{"compound": "NbW2GeSi5", "space_group": "Cm", "method": "PET-OMat-S (machine-learned potential)", "unit cell volume (Z = 2) [Å³]": 257.9}
{"compound": "NbW4", "space_group": "C2/m", "method": "r2SCAN", "cell volume V [Å³]": 162.4, "number of atoms in the cell": 10}
{"compound": "Y2CuGe3", "space_group": "Fmmm", "method": "r²SCAN+rVV10", "unit cell volume (Z = 8) [Å³]": 941.8}
{"compound": "CsPbBr3", "space_group": "Amm2", "method": "LDA", "conventional cell volume (20 atoms) [Å³]": 739.2, "volume per atom [Å³]": 36.96}
{"compound": "TaS2", "space_group": "P42/mnm", "method": "PBEsol", "conventional cell volume [Å³]": 117.9, "number of formula units Z": 2}
{"compound": "rutile-type WO2", "method": "LAK", "unit cell volume (6 atoms) [Å³]": 67.48}
{"compound": "Na4SrCS", "space_group": "P-6m2", "method": "PBEsol", "unit cell volume [Å³]": 162.6, "number of atoms in the cell": 7}
{"compound": "Sc2GaAl3N6", "space_group": "Cm", "method": "PBE", "unit-cell volume (Z = 2) [Å³]": 235.6}
{"compound": "InGaNAs", "space_group": "P3m1", "method": "r2SCAN", "volume of the conventional unit cell (Z = 1) [Å³]": 75.92}
{"compound": "C3O3N3Cl3", "space_group": "Cmcm", "method": "r²SCAN+D4", "cell volume V [Å³]": 771.8, "number of formula units Z": 4, "volume per atom [Å³]": 16.08}
{"compound": "RbYSe2", "space_group": "R-3m", "method": "r²SCAN+rVV10", "volume of the conventional unit cell (hexagonal axes) [Å³]": 362.8, "number of formula units Z": 3, "volume per atom [Å³]": 30.23}
{"compound": "Rb3BAs2", "space_group": "C2/c", "method": "PBEsol", "unit cell volume [Å³]": 805.3, "number of atoms in the cell": 24}